Simulation summary

Calculations on HfNb5Mo6 [No. 164] with PBEsol yield a K_0 of 222 GPa.

Calculations on Ca4Ag2O [I4/mmm] with r2SCAN yield a principal EFG component V_zz at the Ag site of 4.04 ×10²¹ V/m², a silver electric field gradient (EFG) asymmetry parameter of 0.00, a principal EFG component V_zz at the O site of 3.46 ×10²¹ V/m², an oxygen electric field gradient (EFG) asymmetry parameter of 0.00, a magnitude of the O quadrupole coupling constant of 2.14 MHz and a highest pure quadrupole resonance frequency of oxygen of 0.642 MHz.

With r2SCAN, we obtain for LaB2O4F [No. 61] a mean on-site force constant Φ_ii of La of 191 N/m, a mean on-site force constant Φ_ii of B of 656 N/m, a mean on-site force constant Φ_ii of O of 404 N/m and a mean on-site force constant Φ_ii of F of 75 N/m.

With HSE06, we obtain for a phosphorus interstitial in β-trisilicon tetranitride (remark: further charges may be stable) a ZPL energy for hole capture by the -1 charge state of 3.12 eV, an E_rel (h⁺ capture at q = -1) of 0.91 eV, a ⟨ħω⟩ (h⁺ capture, initial q = -1) of 73 meV, a lower bound to the Huang-Rhys S factor for hole capture at a centre in charge state -1 of 12.4, a classical hole capture barrier from the configuration coordinate diagram (initial charge -1) of 1.35 eV and an emission peak energy for radiative hole capture in charge state -1 of 2.21 eV.

With HSE06 with spin–orbit coupling, we obtain for free holes in Sr2O(CN2) [No. 166] a Seebeck coefficient at 600 K and a carrier concentration of 1e+18 cm⁻³ of 756 μV/K, a Seebeck coefficient at 600 K and a carrier concentration of 1e+19 cm⁻³ of 558 μV/K, a Seebeck coefficient at 600 K and a carrier concentration of 1e+20 cm⁻³ of 362 μV/K and a Seebeck coefficient at 600 K and a carrier concentration of 1e+21 cm⁻³ of 184 μV/K.

Calculations on Ge2WF8 [No. 2] with r2SCAN+U+rVV10 yield an abs(m_spin) on W (SOC) of 0.87 μB.

Calculations on LiBa2Si3 [Fddd] with HSE06 with spin–orbit coupling yield a thermopower S (undoped, c direction, 900 K) of 96 μV/K.

Calculations on LaAlSi2 [No. 164] with r2SCAN yield an elastic modulus c11 of 129 GPa, an elastic modulus c12 of 62.5 GPa, an elastic modulus c13 of 47.8 GPa, an elastic modulus c33 of 134 GPa, an elastic modulus c44 of 53.8 GPa and an elastic modulus c14 of 13.4 GPa.

Calculations on Ra2Te3 [P-1] with r2SCAN+rVV10 yield an average electron effective mass of 0.28 m0.

Calculations on Cu7Ag [No. 225] with LDA+SOC yield a mean density of states in a window of roughly ±0.2 eV centred on E_F of 0.310 states/eV per atom, a modulus of rigidity (Hill average) of 61.81 GPa, an E_VRH of 166.3 GPa, a C11 of 222.5 GPa, a C12 of 157.6 GPa and a C44 of 94.99 GPa.

Calculations on Sr3NiZn3 [No. 12] with r2SCAN yield a ρ × λ (worst axis) of 36.5 ×10⁻¹⁶ Ω m².

With r2SCAN with spin–orbit coupling, we obtain for Ag3Bi3SnSe8 [No. 166] (remark: The undoped crystal's own electrons and holes change the coefficient by 10 μV/K or more up to 10¹⁹ per cm³ at 300 K, up to 10²⁰ at 600 K and up to 10²⁰ at 900 K, and the second set's often at heavier doping and lower temperature too. Those values hang on the gap, and on giving electrons and holes the same relaxation time. r2SCAN usually makes a gap too narrow. HSE06 gives these bands a gap of 0.45 eV) a thermopower S (undoped, T = 300 K) of 124 μV/K, a thermopower S (undoped, T = 600 K) of 99 μV/K and a thermopower S (undoped, T = 900 K) of 96 μV/K.

Calculations on Ba5P4 [Cmce] with r2SCAN+rVV10 shifted to the HSE06 gap yield a theoretical absorption onset energy minus bandgap of 0.25 eV, an energy at which direct absorption first reaches 10 per micrometre of 2.12 eV, a direct-transition absorption coefficient α(589 nm) of 8.6 per μm and an ideal solar cell efficiency η (thickness L = 0.5 μm, direct absorption) of 22.4 %.

With r2SCAN, we obtain for the (101) surface of GaSiPN4 [I212121] a γ_surf of 2.23 J/m2.

With r2SCAN, we obtain for L12 ZrPt3 [Pm-3m] a temperature coefficient of resistance (TCR) at 300 K of 0.36 % per K, a volume resistivity at 77 K of 1.9 μΩ cm, a resistivity of a 8 nm nanowire along the most favorable of the three axes at 300 K of 44 μΩ cm, a current-weighted electron mean free path at 300 K of 94 nm, a Drude scattering time τ at 300 K of 81 fs and a κ_e (Wiedemann–Franz, 300 K) of 66 W/m-K.

Calculations on Ba3SiO5 (tribarium silicate) [No. 140] with r2SCAN yield an electron–LO-phonon coupling constant α_e of 6.44, a Fröhlich α (holes) of 6.24 and an effective LO phonon energy ħω_LO of 45 meV.